[r²SCAN] cubic Laves phase LaMg2: B0 = 37 GPa
[PET-OMat-S (machine-learned potential)] TaWN [P3m1]: B0 = 266 GPa